First-principles data

With PET-OMAD-S (machine-learned potential), we obtain for ordered BaMo0.5W0.5O4 [No. 82] a unit-cell volume (24 atoms) of 395.9 Å³.
With DFT-HSE06, we obtain for Y5Ag [No. 123] a unit-cell volume (Z = 1) of 185.3 Å³ and a volume per atom of 30.88 Å³.
Calculations on Ir2Al2Ge [P-3m1] with DFT-PBEsol yield a unit-cell volume of 77.59 Å³ and a number of formula units Z of 1.
Calculations on CsCd2Cl5 [No. 63] with r2SCAN+rVV10 yield a unit-cell volume of 880.6 Å³ and a number of formula units Z of 4.
Calculations on tetradymite (Bi2Te2S) with r2SCAN+rVV10 yield a unit-cell volume (hexagonal axes) of 478.9 Å³ and a number of atoms in the cell of 15.
Calculations on Sm3Pt8Ge3 [No. 12] with DFT-r2SCAN yield a unit-cell volume of 519.4 Å³ and a number of atoms in the cell of 28.
With PET-OMAD-S (machine-learned potential), we obtain for Sc2GaN3 [No. 12] a unit-cell volume of 254.6 Å³ and a number of formula units Z of 4.
With SevenNet-0 (machine-learned potential), we obtain for TaCo2Ru [P4/mmm] a unit-cell volume (4 atoms) of 52.24 Å³ and a volume per atom of 13.06 Å³.
Calculations on TiPtZn [No. 63] with DFT-PBEsol yield a unit-cell volume of 181.0 Å³ and a number of formula units Z of 4.
With DFT-r2SCAN, we obtain for VMo2N3 [R32] a unit-cell volume (hexagonal axes, 18 atoms) of 172.2 Å³.
Calculations on LaIr2Al2 [No. 129] with DFT-PBE yield a unit-cell volume of 191.4 Å³ and a number of atoms in the cell of 10.
Calculations on Pt4Ag [No. 87] with DFT-PBEsol yield a unit-cell volume (10 atoms) of 152.6 Å³.
Calculations on BaSr2Ag3O6 [No. 12] with MACE-MPA-0 (machine-learned potential) yield a unit-cell volume (Z = 2) of 386.4 Å³.
With DFT-r2SCAN, we obtain for HfNbSn [No. 139] a unit-cell volume (12 atoms) of 250.6 Å³ and a volume per atom of 20.88 Å³.
Calculations on Lu6In5BO18 [No. 8] with r2SCANh yield a unit-cell volume of 773.4 Å³ and a number of atoms in the cell of 60.
With r2SCAN+rVV10, we obtain for Rb2WSe4 [No. 62] a unit-cell volume (28 atoms) of 923.2 Å³.